* In6Rh4Y in I-42m, No. 121: r2SCAN volume per atom 21 Å3/atom
* ScLi3Se3 in R-3, No. 148: r²SCAN with spin–orbit coupling magnitude of the valence-band spin splitting 0.00 meV, valence-band linear Rashba/Dresselhaus spin-splitting coefficient 0.00 eV Å, spin-splitting energy ΔE (CB) 0.00 meV, CB spin-splitting coefficient α 0.00 eV Å
* ZrSc2Tl2Se6 in C2/m, No. 12: r²SCAN+rVV10 energy above the hull (EAH) 1 meV atom⁻¹, cohesive energy of the solid 4.70 eV per atom, ρ 5.87 g cm⁻³, heat of formation with spin-orbit effects included -1.458 eV per atom
* Zn2Hg2CdSe5 in Imm2, No. 44: PBEsol volume per atom 26 Å3/atom